Within r²SCAN+rVV10, rhombohedral Tl$_{2}$PbSe$_{2}$O$_{8}$ (space group R$\bar{3}$m) is found to have an average electron effective mass of 0.69 mₑ. Within r²SCAN+rVV10, monoclinic GaLaSe$_{2}$ (space group C2) is found to have an average electron effective mass of 0.35 mₑ. tetragonal ordered Mg$_{0.5}$Hg$_{0.5}$SiAs$_{2}$ (space group I$\bar{4}$) was studied in MN15-L, where its average electron effective mass equals 0.20 mₑ. monoclinic sodium tetrachlorobismuthate (space group C2/c) was studied in r²SCAN+rVV10, where its average electron effective mass equals 2.40 mₑ. Within r²SCAN, metavariscite-type InPO$_{4}$·2H$_{2}$O is found to have an average electron effective mass of 0.51 mₑ. Within r²SCAN, monoclinic TaCr$_{2}$Na$_{2}$Se$_{6}$ (space group C2/m) is found to have an average electron effective mass of 1.70 mₑ. Within WC, Hf2N2Te (space group Immm) (remark: doubtful) is found to have an average electron effective mass of 0.31 mₑ. monoclinic Tl$_{2}$CsIF$_{2}$ (space group P2$_{1}$/m) was studied in r²SCAN+rVV10, where its average electron effective mass equals 0.78 mₑ. monoclinic CdZnMg$_{4}$S$_{6}$ (space group C2) was studied in r²SCAN (remark: doubtful), where its average electron effective mass equals 0.35 mₑ. Within r²SCAN, SrPdH6 (space group R-3m) is found to have an average electron effective mass of 0.37 mₑ. monoclinic CoPbNaH$_{6}$ (space group Cm) was studied in HSE (remark: doubtful), where its average electron effective mass equals 0.66 mₑ. Within r²SCAN+rVV10, tetragonal CdTl$_{2}$GeSe$_{4}$ (space group I$\bar{4}$2m) is found to have an average electron effective mass of 0.56 mₑ. Within r²SCAN+U, triclinic CoAg$_{7}$F$_{12}$ (space group P$\bar{1}$) is found to have an average electron effective mass of 1.70 mₑ. orthorhombic AgYBaS$_{2}$Se (space group Cmcm) was studied in r²SCAN+D3(BJ)-ATM, where its average electron effective mass equals 0.78 mₑ. orthorhombic ordered Ga$_{0.5}$Al$_{0.5}$S (space group Pnma) was studied in TASK, where its average electron effective mass equals 0.59 mₑ. Within r²SCAN+U, monoclinic MoSc$_{2}$K$_{3}$O$_{6}$ (space group C2/m) is found to have an average electron effective mass of 1.40 mₑ. monoclinic ordered HfS$_{1.75}$Se$_{0.25}$ (space group Cm) was studied in r²SCAN+D3(BJ) (remark: doubtful), where its average electron effective mass equals 0.60 mₑ. Within HSE, trigonal GaYN$_{2}$ (space group P$\bar{3}$m1) is found to have an average electron effective mass of 0.29 mₑ. tetragonal ordered Mg$_{0.5}$Cd$_{0.5}$GeP$_{2}$ (space group I$\bar{4}$) was studied in MS0 (remark: doubtful), where its average electron effective mass equals 0.26 mₑ. Within r²SCAN+rVV10, C12H12N4 (space group P21/c) is found to have an average electron effective mass of 3.50 mₑ. Lu(OH)2Cl (space group Pnma) was studied in r²SCAN+rVV10, where its average electron effective mass equals 1.00 mₑ. Within r²SCAN+rVV10, trigonal SnRb$_{2}$Sb$_{2}$Se$_{6}$ (space group P$\bar{3}$) is found to have an average electron effective mass of 0.52 mₑ. cubic CoZrLiSi (space group F$\bar{4}$3m) (lattice fixed to that of LiZrIrSi) was studied in HSEsol, where its average electron effective mass equals 1.12 mₑ. monoclinic SnCuYTe$_{3}$ (space group P2$_{1}$/m) was studied in r²SCAN+rVV10, where its average electron effective mass equals 0.28 mₑ. Within r²SCAN, triclinic Nb$_{8}$Li$_{7}$O$_{24}$ (space group P1) is found to have an average electron effective mass of 23.00 mₑ. Within r²SCAN+rVV10, monoclinic C$_{12}$H$_{19}$NO$_{2}$ (space group Cc) is found to have an average electron effective mass of 6.00 mₑ. monoclinic Sn$_{2}$OBr$_{2}$ (space group C2/m) was studied in optB86b-vdW, where its average electron effective mass equals 0.50 mₑ. tetragonal Cd$_{2}$Rb$_{3}$Cl$_{2}$F$_{5}$ (space group I4/mmm) was studied in r²SCAN, where its average electron effective mass equals 0.50 mₑ. monoclinic C$_{6}$H$_{14}$Cl$_{2}$N$_{8}$Sn (space group P2$_{1}$/c) was studied in r²SCAN+rVV10, where its average electron effective mass equals 13.00 mₑ. monoclinic ordered Ga$_{0.75}$Al$_{0.25}$P$_{0.5}$Sb$_{0.5}$ (space group Pm) was studied in r²SCAN (remark: doubtful: the gap is so narrow that the bands may be inverted), where its average electron effective mass equals 0.12 mₑ. Within PBEsol+D3(BJ), rhombohedral CsICl$_{6}$ (space group R$\bar{3}$) (-4.5% (0001) biaxial strain, out-of-plane dimension fixed) is found to have an average electron effective mass of 1.02 mₑ. Within r²SCAN+U, V12O29 (space group P-1) is found to have an average electron effective mass of 2.60 mₑ.